We ran r2SCAN on CeNiAs2 (P4/nmm) and found that its magnetic moment is 0.22 μB per formula unit.
When Ta2NbCl7 (C2/m) is calculated with r2SCAN+rVV10, the M_tot per f.u. is 0.00 μ_B.